compound	symmetry	theory	plasma frequency [eV]	rms Fermi velocity [×10⁵ m/s]	resistivity times mean free path [×10⁻¹⁶ Ω m²]	lowest plasma frequency [eV]	highest plasma frequency [eV]	resistivity times mean free path along best axis [×10⁻¹⁶ Ω m²]
tetragonal Sc$_{4}$ZrNi	No. 123	r²SCAN	3.34	2.87	13.3	2.97	3.52	12.3
tetragonal BaCu$_{2}$As$_{2}$	No. 123	r²SCAN	4.54	6.52	16.8	4.10	4.74	15.4
orthorhombic Sc$_{6}$TiIn$_{5}$	No. 65	r²SCAN	2.17	2.66	31.3	1.98	2.50	25.3
orthorhombic Y$_{6}$RuIn$_{2}$	No. 25	r²SCAN	2.20	2.27	27.8	1.08	3.48	12.5